Calculated properties

| Compound | Space group | Method | Result |
|---|---|---|---|
| Fe2P | P-62m | r2SCAN+D3 | unit cell volume (Z = 3) 97.20 Å³ |
| ZnNi9O10 | P-1 | r2SCAN+U | cell volume V (20 atoms) 184.2 Å³ |
| zirconium monophosphide | R3m | DFT (r2SCAN) | unit cell volume (hexagonal axes) 224.5 Å³; number of formula units Z 6 |
| ZrGeO4 | Pmmm | DFT (r2SCAN) | unit cell volume 135.3 Å³; number of atoms in the cell 12 |
| O7 Ra2 U2 | Fd-3m | r2SCAN+U | unit-cell volume 1582 Å³; number of formula units Z 8 |
| Pt1 Ta1 | Pmma | DFT (r2SCAN) | unit-cell volume (Z = 2) 64.92 Å³; volume per atom 16.23 Å³ |
| Hf1 Pd4 Ti1 Zr6 | I4mm | DFT (r2SCAN) | cell volume 466.6 Å³; number of formula units Z 2 |
| Co1 Si4 | P3_121 | DFT (r2SCAN) | cell volume V 204.8 Å³; number of formula units Z 3 |